formula	space group	theory	result
delta1-MoN	-	DFT-r2SCAN	bare intraband plasma frequency ħω_p 7.80 eV; smallest principal Drude plasma energy ħω_p 7.36 eV; lowest plasmon frequency 13.40 eV; plasmonic FOM (−Re ε/Im ε) at 633 nm 1.2; opaque-surface solar absorptance α_sol 33 %; light transmittance τv of a 10 nm layer 54 %
AgCaGe2	No. 11	DFT-r2SCAN	bare intraband plasma frequency ħω_p 3.88 eV; smallest principal Drude plasma energy ħω_p 3.41 eV; lowest plasmon frequency 13.47 eV; opaque-surface solar absorptance α_sol 51 %; light transmittance τv of a 10 nm layer 29 %; hyperbolic bandwidth 0.00 eV
Ni3Cu	Pm-3m	DFT-r2SCAN	bare intraband plasma frequency ħω_p 6.53 eV; plasmonic FOM (−Re ε/Im ε) at 633 nm 0.75; opaque-surface solar absorptance α_sol 28 %; light transmittance τv of a 10 nm layer 27 %; absorptive part ε2 of the interband dielectric function averaged from 800 to 2500 nm 40
V4CuS8	No. 216	DFT-r2SCAN	bare intraband plasma frequency ħω_p 1.45 eV; lowest plasmon frequency 21.33 eV; opaque-surface solar absorptance α_sol 62 %; light transmittance τv of a 10 nm layer 45 %; absorptive part ε2 of the interband dielectric function averaged from 800 to 2500 nm 12